Calculated properties

With r2SCAN meta-GGA, we obtain for Sr2Bi2ZnTi3O12 in C2, monoclinic a total magnetic moment of 0.00 μB/formula unit.

Calculations on LiNi3AlO5 in C2/m with r²SCAN+U yield a total magnetic moment of 0.00 μB per formula unit.